First-principles data

Cs2H2FBr3 (Fmm2, #42); HSE; volume 33.6 Å³ per atom